| crystal | symmetry | functional | result |
|---|---|---|---|
| tetragonal Y5AuSe4 | I4/m | SevenNet-l3i5 (machine-learned potential) | unit cell volume 499.0 Å³; number of atoms in the cell 20; volume per atom 24.95 Å³ |
| NbRu2Co | P4/mmm | GGA-PBEsol | unit cell volume (Z = 1) 53.59 Å³; volume per atom 13.40 Å³ |
| orthorhombic perovskite NaMgF3 | - | r²SCAN | volume of the conventional unit cell (20 atoms) 222.4 Å³ |
| tetragonal Th3PaO8 | P4/mmm | r²SCAN | conventional cell volume (Z = 1) 173.2 Å³ |
| CdSnAsSb | R3m | BLYP | unit cell volume (hexagonal axes) 418.6 Å³; number of formula units Z 3; volume per atom 34.88 Å³ |
| tetragonal Li2CdGeSe4 | I-4 | HSEsol | volume of the unit cell (Z = 2) 387.7 Å³ |
| UB12 | Fm-3m | GGA-PBEsol | unit cell volume 406.6 Å³; number of atoms in the cell 52 |
| Al4As3Sb | R3m | GGA-PBE | volume of the conventional unit cell (hexagonal axes) 603.5 Å³; number of formula units Z 3; volume per atom 25.15 Å³ |
| rhombohedral Ba2Ta8Nb7O32 | R3 | r²SCAN | cell volume V (hexagonal axes, Z = 3) 1879 Å³ |
| hexagonal CaAgAs | P6_3mc | GGA-PBEsol | cell volume (6 atoms) 127.6 Å³ |
| GaP | - | GGA-PBE | unit cell volume (Z = 4) 166.9 Å³ |
| CsCl-type RuSi | - | GGA-PBEsol | cell volume (Z = 1) 24.76 Å³ |
| SnWO5 | Pm | GGA-PBEsol | cell volume V (7 atoms) 95.53 Å³; volume per atom 13.65 Å³ |
| GeSi2C2Sn | I-4m2 | r²SCAN | unit-cell volume 185.3 Å³; number of formula units Z 2 |
| Hg4OF6 | P42/nmc | r²SCAN | unit cell volume 335.5 Å³; number of atoms in the cell 22; volume per atom 15.25 Å³ |
| rhombohedral NaTlSe2 | R-3m | LDA | unit-cell volume (hexagonal axes, 12 atoms) 288.8 Å³; volume per atom 24.07 Å³ |
| YO | R-3m | GGA-PBEsol | unit-cell volume (hexagonal axes) 211.6 Å³; number of atoms in the cell 12 |
| cubic IrRhZnSi | F-43m | GGA-PBEsol | unit cell volume (16 atoms) 205.9 Å³; volume per atom 12.87 Å³ |
| trigonal ordered CdS0.5Se0.5 | P3m1 | Stillinger-Weber (force field) | volume of the conventional unit cell 104.9 Å³; number of atoms in the cell 4 |
| tetragonal Rb2MgSiS4 | I-42m | r²SCAN+rVV10 | unit cell volume 397.8 Å³; number of formula units Z 2; volume per atom 24.86 Å³ |
| orthorhombic CeRuGa2 | Cmcm | r²SCAN | conventional cell volume 296.2 Å³; number of formula units Z 4 |
| monoclinic K3YBi2S6 | C2/m | r²SCAN+rVV10 | unit cell volume (24 atoms) 632.9 Å³; volume per atom 26.37 Å³ |
| Ir4Ni3Ga | I4/mmm | GGA-PBEsol | volume of the conventional unit cell (16 atoms) 203.3 Å³ |
| TaZrSe2 | P63/mmc | BEEF-vdW | volume of the conventional unit cell 176.0 Å³; number of formula units Z 2 |
| Sr2LaAg6 | P6/mmm | r²SCAN | conventional cell volume 233.6 Å³; number of atoms in the cell 9 |
| tetragonal CuGaSiTe4 | I-4 | MACE-MPA-0 (machine-learned potential) | unit cell volume (Z = 2) 422.4 Å³ |
| trigonal Hg4Cd30Te | P3 | r²SCAN+rVV10 | unit-cell volume 794.9 Å³; number of atoms in the cell 35 |
| orthorhombic Ba2HgSbBi | Cmc2_1 | r²SCAN | cell volume V 782.9 Å³; number of atoms in the cell 20 |
| trigonal ordered ZnS0.25Se0.5Te0.25 | P3m1 | PBE+D3(BJ) | unit cell volume 185.4 Å³; number of atoms in the cell 8 |
| K4SnGeSe2Te2 | Pm | BEEF-vdW | cell volume V 403.6 Å³; number of atoms in the cell 10; volume per atom 40.36 Å³ |
| tetragonal TiTaAl6 | P4/mmm | r²SCAN | unit cell volume (Z = 1) 125.2 Å³ |
| tetragonal Ag2AuSbSe4 | I-4 | r²SCAN+rVV10 | cell volume (16 atoms) 431.0 Å³ |